Computed values

Measurements on SrCl2 (Fm-3m) find a formation enthalpy of -828.9 kJ/mol (cubic, 298 K). According to HSE06, fluorite-type SrCl2 (space group Fm-3m, no. 225) has a formation energy from the elements of -2.68 eV per atom.